We ran SevenNet-l3i5+D3(BJ) (machine-learned potential) on a freestanding sheet of MoSe3TeW [C2/m, no. 12] (1 layer) and found that its cleavage energy is 0.57 J m-2.
When 2H-niobium(IV) sulfide is calculated with r²SCAN+rVV10, the maximum on-site magnetic moment is 0.42 μ_B, the saturation magnetisation μ_0M_s is 0.00 T and the energy of the lowest non-ferromagnetic order relative to the ferromagnetic state is -6 meV per magnetic atom.
We ran r²SCAN+U on CoKO3Rb [P21/m, no. 11] and found that its maximum on-site magnetic moment is 2.85 μ_B, its saturation magnetisation μ_0M_s is 0.00 T and its energy of the lowest non-ferromagnetic order relative to the ferromagnetic state is -320 meV per magnetic atom.
When RbIBrCl [Cm] is calculated with r²SCAN+rVV10, the lowest zone-center optical phonon frequency is 55 cm-1 and the highest zone-centre vibrational frequency including the LO shift is 257 cm-1.
We ran r²SCAN+U on Al2Mn2O7 [C2/m, no. 12] and found that its rigidity modulus is 81 GPa and its elastic modulus is 200 GPa.
We ran r2SCAN on As2BaCoFe [I-4m2, no. 119] and found that its E_form is -0.64 eV atom⁻¹.
We ran r2SCAN on Cs2H6MnV [Fm-3m, no. 225] and found that its maximum on-site magnetic moment is 4.03 μ_B, its saturation magnetisation μ_0M_s is 0.64 T and its energy of the lowest non-ferromagnetic order relative to the ferromagnetic state is 20 meV per magnetic atom.
When BiSeTeTl [C2/m, no. 12] is calculated with LAK (remark: doubtful: it includes the strain energy of another functional's geometry), the E_form is -0.32 eV atom⁻¹.
We ran r2SCAN on Li4S2Se [P4mm, no. 99] and found that its E_form is -1.18 eV atom⁻¹.
When zinc blende ZnSe [F-43m, no. 216] (+2% biaxial strain in the (111) plane, other dimensions held) is calculated with HSEsol, the computed direct band gap is 2.124 eV. As measured, unstrained ZnSe (F-43m) has a band gap of 2.7 eV (bulk).
We ran PBE on BaCrF7Mn [Imma, no. 74] and found that its maximum on-site magnetic moment is 3.84 μ_B, its saturation magnetisation μ_0M_s is 0.54 T, its abs(P(EF)) is 100 % and its energy of the lowest non-ferromagnetic order relative to the ferromagnetic state is 12.3 meV per magnetic atom.
When CsF2HO2Tc [Pbcm, no. 57] is calculated with r2SCAN, the maximum on-site magnetic moment is 1.47 μ_B, the saturation magnetisation μ_0M_s is 0.00 T and the energy of the lowest non-ferromagnetic order relative to the ferromagnetic state is -210 meV per magnetic atom.
We ran r²SCAN+rVV10 on mercurous tellurite [Pma2, no. 28] and found that its computed E_gap is 2.24 eV.
When a neutral Al vacancy in MgGaAlO4 [Imma] (28-atom cell) is calculated with PBE, the net magnetic moment of the simulation cell (spin only) is 3 μ_B and the largest single-site spin moment (m_max) is 0.392 μ_B.
When VNbN2 [P-6m2] is calculated with LDA, the E_form is -1.48 eV atom⁻¹.
We ran HSE06 on AsCsO4Zn [Pna21, no. 33] and found that its computed direct band gap is 5.22 eV.